Task: estimate the HSE06 result for NdNi₂Ge₂ (I4/mmm) (remark: other calculations of this phase find no net moment).
Answer: magnetic moment 5.05 μB/formula unit

Task: estimate the HSE06+D3 result for CdZn₃(OH)Se₃Cl (P2₁/m).
Answer: magnetic moment 0.00 μB/formula unit

Task: estimate the PBEsol+SOC result for Cs₃ReH₆ (Fm3̄m) (remark: another spin order may be lower).
Answer: magnetic moment 1.9 μB/formula unit

Q: What does r2SCAN give for Ca₃ZrO₅ (Pnma)?
A: The magnetic moment is 0.00 μB/formula unit.

Q: What does r2SCAN give for TiNb₁₀Cu (P4mm)?
A: The magnetic moment is 0.00 μB/formula unit.

Task: estimate the r2SCAN result for Hf₆ON (R3̄).
Answer: magnetic moment 0.00 μB/formula unit

Q: What does HSE06 give for Lu₂Zr₂O₇ pyrochlore?
A: The magnetic moment is 0.00 μB/formula unit.

Q: What does PBEsol give for CrNbCN (R3m) (remark: another spin order may be lower)?
A: The magnetic moment is 1.79 μB/formula unit.

Task: estimate the r2SCAN result for Li2O2 (R3m).
Answer: magnetic moment 0.00 μB/formula unit

Task: estimate the PBEsol result for pyrolusite (MnO₂) (remark: not the ground state).
Answer: magnetic moment 2.99 μB/formula unit

Q: What does vdW-DF-cx give for BaAuNiF6 (C2) (remark: another spin order may be lower)?
A: The magnetic moment is 1.00 μB/formula unit.

Q: What does HSE06 give for marcasite-type CoN₂?
A: The magnetic moment is 0.52 μB/formula unit.

Task: estimate the PBE result for Er2Pt2Sn (P4/mbm) (remark: 4f moments left out).
Answer: magnetic moment 0.00 μB/formula unit

Task: estimate the r2SCAN result for IrAsS (Pca2₁).
Answer: magnetic moment 0.00 μB/formula unit

Q: What does PBEsol give for Sc₂MnCo₂Sn (P3̄m1) (remark: another spin order may be lower)?
A: The magnetic moment is 3.76 μB/formula unit.

Q: What does PBEsol give for Co₃ISn₂N (R3m) (remark: another spin order may be lower)?
A: The magnetic moment is 0.95 μB/formula unit.